{"compound": "LaMoN₂", "space_group": "R3̄m, rhombohedral", "method": "DFT (r2SCAN)", "unit cell volume (hexagonal axes) [Å³]": 156.4, "number of atoms in the cell": 12}
{"compound": "Y₄Se₃S", "space_group": "Cmmm, orthorhombic", "method": "DFT (r2SCAN)", "unit cell volume [Å³]": 372.5, "number of formula units Z": 2}
{"compound": "La6Sc2SO", "space_group": "Fm-3m", "method": "hybrid DFT (HSE06)", "conventional cell volume [Å³]": 1226, "number of atoms in the cell": 40}
{"compound": "AgCuSn", "space_group": "I4/mmm, tetragonal", "method": "PET-MAD-S 1.6 (machine-learned potential)", "volume of the conventional unit cell [Å³]": 221.1, "number of formula units Z": 4}
{"compound": "TaVGe", "space_group": "P3m1, trigonal", "method": "DFT (PBEsol)", "unit cell volume [Å³]": 48.11, "number of formula units Z": 1}
{"compound": "SiO₂", "space_group": "C222₁, orthorhombic", "method": "DFT (r2SCAN)", "unit cell volume (24 atoms) [Å³]": 358.7, "volume per atom [Å³]": 14.94}
{"compound": "MoGe", "space_group": "P4/nmm, tetragonal", "method": "rSCAN", "conventional cell volume (Z = 2) [Å³]": 60.22}
{"compound": "VCr3B3C", "space_group": "Amm2", "method": "DFT (PBEsol)", "volume of the conventional unit cell (Z = 2) [Å³]": 130.8}